With r2SCAN+rVV10, we obtain for ReW2VZr2O16 (space group P-1, #2) a unit cell volume of 556.6 Å³ and a number of formula units Z of 2. Calculations on SnTe (space group Pnma, #62) with rVV10 yield a unit cell volume (8 atoms) of 272.6 Å³ and a volume per atom of 34.07 Å³. With DFT (LDA), we obtain for chalcopyrite SnZnN2 a conventional cell volume (Z = 4) of 211.4 Å³ and a volume per atom of 13.21 Å³. Calculations on BaCaMnO4 (space group Fmm2) with DFT (PBEsol) (remark: doubtful: it relaxed to a cell whose proportions differ from the given one's by over 8%) yield a unit cell volume of 360.8 Å³, a number of atoms in the cell of 28 and a volume per atom of 12.89 Å³.